* CuInTiSe3 (space group #63): r²SCAN ratio of bulk to shear moduli (K/G) 1.69, longitudinal sound velocity 3.42 km s⁻¹, sound velocity v_T (shear mode) 1.97 km s⁻¹, average sound velocity 2.18 km s⁻¹, Debye temperature θ_D 233 K, minimum lattice contribution to the thermal conductivity 0.53 W/(m K)